Co₈Ir intermetallic (I4/mmm, #139) by r2SCAN meta-GGA => isochoric heat capacity (50 K) 37.8 J/(mol K), isochoric heat capacity (100 K) 122.4 J/(mol K), isochoric heat capacity (200 K) 189.9 J/(mol K), isochoric heat capacity (298 K) 207.9 J/(mol K), isochoric heat capacity (600 K) 220.5 J/(mol K), isochoric heat capacity (1000 K) 223.2 J/(mol K)
copper tantalum oxide (CuTa₂O₆) (P1̄, #2) by r2SCAN meta-GGA => isochoric heat capacity (50 K) 27.9 J/(mol K), isochoric heat capacity (100 K) 72.0 J/(mol K), isochoric heat capacity (200 K) 134.1 J/(mol K), isochoric heat capacity (298 K) 167.4 J/(mol K), isochoric heat capacity (600 K) 205.2 J/(mol K), isochoric heat capacity (1000 K) 216.9 J/(mol K)
YBiO4 (P2/c) by r2SCAN meta-GGA => isochoric heat capacity (50 K) 20.4 J/(mol K), isochoric heat capacity (100 K) 52.2 J/(mol K), isochoric heat capacity (200 K) 96.6 J/(mol K), isochoric heat capacity (298 K) 118.8 J/(mol K), isochoric heat capacity (600 K) 140.4 J/(mol K), isochoric heat capacity (1000 K) 146.4 J/(mol K)
WBaO₄-II by r2SCAN meta-GGA => isochoric heat capacity (50 K) 29.4 J/(mol K), isochoric heat capacity (100 K) 58.8 J/(mol K), isochoric heat capacity (200 K) 94.8 J/(mol K), isochoric heat capacity (298 K) 114.6 J/(mol K), isochoric heat capacity (600 K) 138.0 J/(mol K), isochoric heat capacity (1000 K) 145.2 J/(mol K) [expt.: WBaO4 (I41/a): heat capacity 133.8 J/(mol K) (298 K)]
tetradymite (Bi₂Te₂S) by r2SCAN+rVV10 => isochoric heat capacity (50 K) 67.5 J/(mol K), isochoric heat capacity (100 K) 102.5 J/(mol K), isochoric heat capacity (200 K) 118.5 J/(mol K), isochoric heat capacity (298 K) 121.5 J/(mol K), isochoric heat capacity (600 K) 124.0 J/(mol K), isochoric heat capacity (1000 K) 124.5 J/(mol K)
Sn₂Zn₂SbP₃ (C2, #5) by r2SCAN+rVV10 => isochoric heat capacity (50 K) 57.6 J/(mol K), isochoric heat capacity (100 K) 112.0 J/(mol K), isochoric heat capacity (200 K) 164.8 J/(mol K), isochoric heat capacity (298 K) 182.4 J/(mol K), isochoric heat capacity (600 K) 195.2 J/(mol K), isochoric heat capacity (1000 K) 197.6 J/(mol K)
CrB-type SrGe by r2SCAN meta-GGA => isochoric heat capacity (50 K) 21.6 J/(mol K), isochoric heat capacity (100 K) 39.0 J/(mol K), isochoric heat capacity (200 K) 46.8 J/(mol K), isochoric heat capacity (298 K) 48.4 J/(mol K), isochoric heat capacity (600 K) 49.6 J/(mol K), isochoric heat capacity (1000 K) 49.8 J/(mol K)
Na2Ti3Cl8 (C2/m) by r2SCAN+U => isochoric heat capacity (50 K) 90 J/(mol K), isochoric heat capacity (100 K) 203 J/(mol K), isochoric heat capacity (200 K) 283 J/(mol K), isochoric heat capacity (298 K) 304 J/(mol K), isochoric heat capacity (600 K) 320 J/(mol K), isochoric heat capacity (1000 K) 322 J/(mol K)
FeB2O4 (P-1) by r2SCAN+U => isochoric heat capacity (50 K) 7.0 J/(mol K), isochoric heat capacity (100 K) 26.6 J/(mol K), isochoric heat capacity (200 K) 65.1 J/(mol K), isochoric heat capacity (298 K) 95.9 J/(mol K), isochoric heat capacity (600 K) 143.5 J/(mol K), isochoric heat capacity (1000 K) 161.7 J/(mol K)
Ca3Bi2 (P-3m1) by r2SCAN+rVV10 => isochoric heat capacity (50 K) 59.0 J/(mol K), isochoric heat capacity (100 K) 96.5 J/(mol K), isochoric heat capacity (200 K) 116.5 J/(mol K), isochoric heat capacity (298 K) 121.0 J/(mol K), isochoric heat capacity (600 K) 123.5 J/(mol K), isochoric heat capacity (1000 K) 124.5 J/(mol K)
lithium gallium vanadium oxide (LiGaV₄O₈) (I4̄, #82) by r2SCAN+U => isochoric heat capacity (50 K) 17 J/(mol K), isochoric heat capacity (100 K) 73 J/(mol K), isochoric heat capacity (200 K) 188 J/(mol K), isochoric heat capacity (298 K) 255 J/(mol K), isochoric heat capacity (600 K) 321 J/(mol K), isochoric heat capacity (1000 K) 339 J/(mol K)
BaRbPS₄ (Pnma, #62) by r2SCAN+rVV10 => isochoric heat capacity (50 K) 62.3 J/(mol K), isochoric heat capacity (100 K) 103.6 J/(mol K), isochoric heat capacity (200 K) 139.3 J/(mol K), isochoric heat capacity (298 K) 154.7 J/(mol K), isochoric heat capacity (600 K) 168.7 J/(mol K), isochoric heat capacity (1000 K) 172.2 J/(mol K)